- YSc2Si4 (Immm): r2SCAN meta-GGA energy above the convex hull 1 meV per atom, cohesive energy (E_coh) 5.18 eV/atom, DOS at E_F 0.28 per eV per atom, bare electronic specific heat coefficient γ 4.62 mJ/(mol K²), calculated density 3.75 g/cc
- CuPd3 (No. 194): r2SCAN meta-GGA energy above the convex hull 20 meV per atom, cohesive energy (E_coh) 4.09 eV/atom, DOS at E_F 1.09 per eV per atom, bare electronic specific heat coefficient γ 10.24 mJ/(mol K²), calculated density 11.23 g/cc
- Hf2PtV (No. 123): PBEsol+DMFT electronic heat capacity coefficient 17.552 mJ/(mol K²)
- CuLaO3 (No. 57): r2SCAN meta-GGA S_vib at 50 K 6.5 J/(mol K), S_vib at 100 K 26.5 J/(mol K), S_vib at 200 K 68.5 J/(mol K), S_vib at 298 K 104.5 J/(mol K), S_vib at 600 K 181.0 J/(mol K), S_vib at 1000 K 242.0 J/(mol K)
- AsC3Ti4 (No. 166): PBEsol+DMFT electronic heat capacity coefficient 7.176 mJ/(mol K²)
- Fe3NiZr2 (No. 166): PBEsol+DMFT (remark: not the ground state) electronic heat capacity coefficient 68.04 mJ/(mol K²)
- Fe2CoIr6 (P-31m): PBEsol+DMFT electronic heat capacity coefficient 54.117 mJ/(mol K²)
- Au3In8Sr3 (No. 12): r2SCAN meta-GGA energy above the convex hull 52 meV per atom, cohesive energy (E_coh) 3.02 eV/atom, DOS at E_F 0.32 per eV per atom, bare electronic specific heat coefficient γ 10.6 mJ/(mol K²), calculated density 8.24 g/cc, DFT+SOC formation energy -0.544 eV/atom